Computed values

Formula	Symmetry	Case	Theory	Result
SrZn₂As₂	P3̄m1	substitutional lanthanum on the strontium site, under the most favorable growth conditions for the defect	r²SCAN with HSE06 band edges	E_f(q = +1, E_F = E_VBM) -0.42 eV; E_f(q = 0, E_F = E_VBM) 0.71 eV
Mn₂GaGe	I4mm	-	DFT (r2SCAN)	formation energy -0.11 eV per atom
NaTl-type LiZn	Fd3̄m	spin-orbit: if heavy	anisotropic Eliashberg theory in r²SCAN	T_c (anisotropic Eliashberg, r2SCAN, any SOC correction included) 0.6 K
Na₅InS₄	P2₁/m	-	DFT (r2SCAN)	K_0 27 GPa
alpha-quartz SiO₂	P3₂21	complex formed by substitutional sulfur on the oxygen site and an interstitial sodium atom	hybrid DFT (HSE06)	binding energy (Fermi energy at mid-gap, energy cost of separating the pair) -3.03 eV; binding energy (neutral defects, energy cost of separating the pair) 0.48 eV
Ti₃NbGe₂	Pmc2₁	-	DFT (r2SCAN)	volumetric mass density 6.42 g/cm^3; decomposition energy (negative if stable) 35 meV/atom; cohesive energy E_c 5.33 eV per atom; electronic density of states at the Fermi level N(E_F) 0.46 per eV per atom
CaCo(PO₄)₂	C2/m	-	r²SCAN+U	magnetic polarization J 0.24 T; electron spin polarisation at ε_F 97 %
LaNi₆Ga₄	P6̄m2	-	DFT (r2SCAN)	La 5d partial density of states at the Fermi level per eV per La atom 0.64; La 4f partial density of states at the Fermi level per eV per La atom 0.065; Ni 3d partial density of states at the Fermi level per eV per Ni atom 0.66; Ga 4s partial density of states at the Fermi level per eV per Ga atom 0.059; Ga 4p partial density of states at the Fermi level per eV per Ga atom 0.38
FeCo	Imma	-	DFT (r2SCAN)	mean Bader charge on iron atoms 0.19 e; mean Bader charge on cobalt atoms -0.19 e
Ru2AuAl3	P4/mmm	-	DFT (r2SCAN)	K_0 192 GPa
MgZnS2	Pmc21	S vacancy, site 2a at 0 0.17 0.39	hybrid DFT (HSE06)	(2+/0) level relative to the valence band maximum 2.20 eV; (2+/0) level's depth below the conduction band minimum 1.68 eV; (0/1-) level relative to the valence band maximum 3.50 eV; (0/1-) level's depth below the conduction band minimum 0.38 eV; (1-/2-) level relative to the valence band maximum 3.82 eV; (1-/2-) level's depth below the conduction band minimum 0.07 eV
LuCuS₂	P3m1	evaluated at temperature T = 300 K	DFT (r2SCAN)	median mean free path of heat carriers 74 nm; median phonon group velocity (heat-carrying modes) 2.2 km/s; median τ of heat-carrying phonons 28 ps